HSE06 gives a substitutional Bi impurity at the Ge site in Ge0.3333O0.6667 glass (remark: this method failed its lab check; a learned potential made the glass; often metastable) a standard deviation of the thermodynamic transition level ε(-1/-2) with respect to the VBM, over sites of 0.13 eV.